First-principles data

1. monoclinic C5Zr6 in C2/m, #12: DFT (r2SCAN) phonon-limited resistivity at 300 K along the best direction 17.58 μΩ cm